| crystal | symmetry | method | absorption cross section per particle volume (C_abs/V) for a small sphere immersed in water, 400 to 700 nm [μm²/μm³] | absorption cross section per particle volume (C_abs/V) for a small sphere immersed in water, 700 to 1350 nm [μm²/μm³] |
|---|---|---|---|---|
| Sc2N | R-3m | r2SCAN meta-GGA | 27 | 7.9 |
| SrNiAs2 | Cmcm | r2SCAN meta-GGA | 22 | 7.3 |
| Rh4LaCaGe4 | P4/mmm | r2SCAN meta-GGA | 18 | 6.4 |
| RuNiMnSi | F-43m | r2SCAN meta-GGA | 12 | 6.7 |
| PtPdHf2 | Amm2 | r2SCAN meta-GGA | 18 | 4.8 |
| Y2ScInN | P4/mmm | r2SCAN meta-GGA | 15 | 2.9 |
| IrRh4Cr | Cmmm | r2SCAN meta-GGA | 7.3 | 2.2 |
| NbZrSc2O | P4/mmm | r2SCAN meta-GGA | 16 | 5.4 |